Simulation summary

- SrGa2O4 (strontium gallium oxide) [P2_1/c], gallium interstitial: r2SCAN with HSE06 band edges (remark: further charges may be stable) charge-state transition level (+3/+1) referenced to the VBM 2.94 eV, charge-state transition level (+3/+1) under the CBM 2.00 eV
- wurtzite-derived Mg2SbN3, hydrogen interstitial defect: hybrid DFT (HSE06) charge-state transition level (+1/0) referenced to the VBM 2.66 eV, charge-state transition level (+1/0) under the CBM 0.04 eV
- K3AlP2 (potassium aluminum phosphide) [P-1], substitutional sulfur on the phosphorus site, crystallographic site 2i, (x, y, z) = (0.41, 0.41, 0.96): r2SCAN+rVV10 with HSE06 band edges (remark: further charges may be stable) charge-state transition level (+1/0) referenced to the VBM 1.25 eV, charge-state transition level (+1/0) under the CBM 0.15 eV
- 4H-SiC, substitutional boron on the carbon site: hybrid DFT (HSE06) charge-state transition level (+1/0) referenced to the VBM 0.09 eV, charge-state transition level (+1/0) under the CBM 3.05 eV, charge-state transition level (0/−1) referenced to the VBM 0.60 eV, charge-state transition level (0/−1) under the CBM 2.54 eV [measured: SiC (4H, P63mc): defect level above the valence band = 0.35 eV (for B, acceptor, shallow level), defect level above the valence band = 300 meV (for B, acceptor, shallowest level)]
- La2TiO5 [Pnma], interstitial La: r2SCAN with HSE06 band edges (remark: further charges may be stable) charge-state transition level (+3/+2) referenced to the VBM 3.82 eV, charge-state transition level (+3/+2) under the CBM 1.30 eV, charge-state transition level (+2/+1) referenced to the VBM 3.95 eV, charge-state transition level (+2/+1) under the CBM 1.17 eV
- monoclinic ZrO2 [P21/c], Ta on Zr's site next to interstitial O: PBE0 (remark: Ta_Zr–O_i(-2) is lower with its parts further apart) charge-state transition level (−1/−2) referenced to the VBM 5.32 eV
- BaZnSnS4 [Fdd2], N on S's site, site 16b at 0.03 0.38 0.63: DD-RSH-CAM charge-state transition level (+3/+2) referenced to the VBM 0.03 eV, charge-state transition level (+3/+2) under the CBM 4.14 eV, charge-state transition level (+2/0) referenced to the VBM 1.16 eV, charge-state transition level (+2/0) under the CBM 3.01 eV, charge-state transition level (0/−1) referenced to the VBM 1.86 eV, charge-state transition level (0/−1) under the CBM 2.31 eV
- LiNbO2 (lithium niobium oxide) [P6_3/mmc], missing oxygen atom: r2SCAN with HSE06 band edges charge-state transition level (0/−1) referenced to the VBM 1.65 eV, charge-state transition level (0/−1) under the CBM 0.75 eV, charge-state transition level (−1/−2) referenced to the VBM 2.16 eV, charge-state transition level (−1/−2) under the CBM 0.24 eV
- ordered ZnTe0.8S0.2 [Imm2], substitutional fluorine on the tellurium site, 4d site at (0, 0.3, 0.29): r2SCAN+rVV10 with HSE06 band edges charge-state transition level (+1/−1) referenced to the VBM 1.11 eV, charge-state transition level (+1/−1) under the CBM 0.85 eV
- SiSeS [P2_1/c], substitutional fluorine on the selenium site: DD-RSH-CAM charge-state transition level (+1/0) referenced to the VBM 2.06 eV, charge-state transition level (+1/0) under the CBM 2.35 eV, charge-state transition level (0/−1) referenced to the VBM 2.83 eV, charge-state transition level (0/−1) under the CBM 1.59 eV
- α-NaFeO2-type SrHfN2 [R-3m], strontium interstitial: r2SCAN with HSE06 band edges (remark: further charges may be stable) charge-state transition level (+2/+1) referenced to the VBM 1.19 eV, charge-state transition level (+2/+1) under the CBM 0.00 eV, charge-state transition level (+1/0) referenced to the VBM 1.19 eV, charge-state transition level (+1/0) under the CBM 0.00 eV
- Lu5GaS9 (lutetium gallium sulfide) [P-1], substitutional zirconium on the lutetium site, crystallographic site 2i, (x, y, z) = (0.36, 0.16, 0.77): hybrid DFT (HSE06) (remark: further charges may be stable) charge-state transition level (+1/0) referenced to the VBM 2.27 eV, charge-state transition level (+1/0) under the CBM 0.48 eV
- monoclinic HfO2 [P21/c], B on Hf's site: r2SCAN with HSE06 band edges charge-state transition level (0/−1) referenced to the VBM 1.14 eV, charge-state transition level (0/−1) under the CBM 4.55 eV
- BaTiO3 (barium titanium oxide) [C222_1], substitutional niobium on the titanium site, Wyck. 4a, frac. coords. 0.03 0 0: r2SCAN with HSE06 band edges (remark: further charges may be stable) charge-state transition level (+1/0) referenced to the VBM 3.47 eV
- MgGeSb2 [I-42d], substitutional carbon on the antimony site: hybrid DFT (HSE06) charge-state transition level (0/−1) referenced to the VBM 0.02 eV, charge-state transition level (0/−1) under the CBM 0.98 eV
- Bi3SbO7 [P-1], substitutional chlorine on the oxygen site, crystallographic site 2i, (x, y, z) = (0.47, 0.38, 0.18): r2SCAN with HSE06 band edges charge-state transition level (+1/−1) referenced to the VBM 2.57 eV, charge-state transition level (+1/−1) under the CBM 0.96 eV